Calculated properties

tetragonal ZnLa2BaSe5 (I4/mcm, tetragonal) was studied in r2SCAN+rVV10, where its cell volume V equals 971.3 Å³, its number of formula units Z equals 4 and its volume per atom equals 26.98 Å³. Within PBE, trigonal NbSi7C8 (P3m1, trigonal) is found to have a unit cell volume of 175.7 Å³ and a number of atoms in the cell of 16.